Calculated properties

According to r2SCAN meta-GGA, IrBiSe (P213) has an electron effective mass of 0.31 mₑ.
At the r2SCAN+U+rVV10 level, Rb$_2$VCl$_3$F (Immm) shows an electron effective mass of 1.50 mₑ.
At the r2SCAN+rVV10 level, AuSe$_4$S$_2$Br$_2$ (P$\bar{1}$) shows an electron effective mass of 3.60 mₑ.
At the r2SCAN+rVV10, without spin-orbit coupling, over all directions level, Te$_2$O$_5$ (P2$_1$) shows an electron effective mass of 1.08 mₑ.
According to r2SCAN+rVV10, Cs2TlCaCl5 (P4/mmm) has an electron effective mass of 0.71 mₑ.
According to r2SCAN meta-GGA, KInGeO4 (P21/m) has an electron effective mass of 0.40 mₑ.
At the TM level, SbAs$_3$Te$_6$ (P2$_1$/m) (+1.2% biaxial strain in the (001) plane) shows an electron effective mass of 0.22 mₑ.
At the DFT (PBEsol) level, Hf3Si3N8 (R3) shows an electron effective mass of 1.00 mₑ.
According to r2SCAN meta-GGA, Ag$_2$CaPbBr$_6$ (R3) has an electron effective mass of 0.93 mₑ.
At the r2SCAN+rVV10 level, Y[B(OH)$_4$](SO$_4$)·2H$_2$O (P$\bar{1}$) shows an electron effective mass of 0.60 mₑ.
At the WC level, ordered CuIn$_{0.5}$Al$_{0.5}$Te$_2$ (I$\bar{4}$2m) (remark: doubtful: the gap is so narrow that the bands may be inverted) shows an electron effective mass of 0.05 mₑ.
At the HSE06+D3(BJ) level, C$_{18}$H$_{14}$O$_2$S$_2$ (P$\bar{1}$) (at 4 GPa) shows an electron effective mass of 0.88 mₑ.